First-principles data

* Ni₁₀PtPdFe₄ (No. 10): r²SCAN mean nearest-neighbour (NN) distance of palladium for a coordination number of 12 2.568 angstrom, mean nearest-neighbour (NN) distance of platinum for a coordination number of 12 2.572 angstrom